Task: estimate the r²SCANh result for chromite (FeCr2O4).
Answer: C33 261 GPa, C44 87.6 GPa and C66 87.6 GPa
When it is measured, the C44 is 116.7 GPa (chromite, single crystal, 298 K).